Q: What does r2SCAN give for tetragonal Al4Au3RhLa2 (P-4m2)?
A: The imaginary part of the interband dielectric function at 0.5 eV is 71, the imaginary part of the interband dielectric function at 0.75 eV is 48, the imaginary part of the interband dielectric function at 1 eV is 33, the imaginary part of the interband dielectric function at 1.25 eV is 25, the imaginary part of the interband dielectric function at 1.5 eV is 17 and the imaginary part of the interband dielectric function at 2 eV is 13.

Task: estimate the r2SCAN with HSE06 band edges result for FeLu on a-SiO2 (remark: a learned potential made the glass; doubtful).
Answer: E_F − E_v at the interface 5.803 eV

Task: estimate the r2SCAN+rVV10 result for orthorhombic Nb4SiTe4(110) surface (Pbam) (terminated by Te over Te, Te, Te, Te and 2 Nb).
Answer: vertical relaxation of surface tellurium (negative towards the centre of the slab) 0.01 Å

Q: What does r2SCAN+U give for Mg30TiVO32 (P4/mmm)?
A: The shortest Mg–O bond length is 2.04 Å, the shortest V–O bond length is 2.10 Å and the shortest Ti–O bond length is 2.11 Å.